First-principles data

[r²SCAN] MgRhPtAl (F-43m, cubic): plasma frequency = 5.56 eV, rms band velocity at the Fermi level = 6.05 ×10⁵ m/s, resistivity–mean free path product (ρλ) = 13.1 ×10⁻¹⁶ Ω m²
[r²SCAN] Mg2Pd8Pt3 (P-1, triclinic): plasma frequency = 2.94 eV, rms band velocity at the Fermi level = 1.98 ×10⁵ m/s, resistivity–mean free path product (ρλ) = 13.6 ×10⁻¹⁶ Ω m², ħω_p,min = 2.48 eV, largest intraband plasma frequency = 3.25 eV, figure of merit ρλ along the optimal transport axis = 12.1 ×10⁻¹⁶ Ω m²
[r2SCAN+rVV10] Zr3Bi2Sb (Cmcm, orthorhombic): plasma frequency = 2.34 eV, rms band velocity at the Fermi level = 3.03 ×10⁵ m/s, resistivity–mean free path product (ρλ) = 29.3 ×10⁻¹⁶ Ω m², ħω_p,min = 2.18 eV, largest intraband plasma frequency = 2.46 eV, figure of merit ρλ along the optimal transport axis = 26.7 ×10⁻¹⁶ Ω m²
[r²SCAN] LaCm2N3 (C2/m, monoclinic): plasma frequency = 1.28 eV, rms band velocity at the Fermi level = 3.97 ×10⁵ m/s, resistivity–mean free path product (ρλ) = 125 ×10⁻¹⁶ Ω m², ħω_p,min = 1.26 eV, largest intraband plasma frequency = 1.32 eV, figure of merit ρλ along the optimal transport axis = 120 ×10⁻¹⁶ Ω m²
[r²SCAN] CaAgGa (C2/m): plasma frequency = 3.98 eV, rms band velocity at the Fermi level = 5.91 ×10⁵ m/s, resistivity–mean free path product (ρλ) = 21.2 ×10⁻¹⁶ Ω m², ħω_p,min = 3.02 eV, largest intraband plasma frequency = 4.43 eV, figure of merit ρλ along the optimal transport axis = 17.6 ×10⁻¹⁶ Ω m²
[r²SCAN] Hf2Ir3Zn2 (C2/m, monoclinic): plasma frequency = 3.89 eV, rms band velocity at the Fermi level = 4.93 ×10⁵ m/s, resistivity–mean free path product (ρλ) = 17.4 ×10⁻¹⁶ Ω m², ħω_p,min = 3.75 eV, largest intraband plasma frequency = 4.06 eV, figure of merit ρλ along the optimal transport axis = 15.6 ×10⁻¹⁶ Ω m²
[r²SCAN] Sr2Ir4ZnSb3 (P-4m2): plasma frequency = 3.24 eV, rms band velocity at the Fermi level = 3.66 ×10⁵ m/s, resistivity–mean free path product (ρλ) = 20.8 ×10⁻¹⁶ Ω m², ħω_p,min = 2.37 eV, largest intraband plasma frequency = 3.60 eV, figure of merit ρλ along the optimal transport axis = 17.2 ×10⁻¹⁶ Ω m²
[r²SCAN] NaZrS2 (R-3m, rhombohedral): plasma frequency = 3.94 eV, rms band velocity at the Fermi level = 5.56 ×10⁵ m/s, resistivity–mean free path product (ρλ) = 18.1 ×10⁻¹⁶ Ω m², ħω_p,min = 1.30 eV, largest intraband plasma frequency = 4.74 eV, figure of merit ρλ along the optimal transport axis = 12.5 ×10⁻¹⁶ Ω m²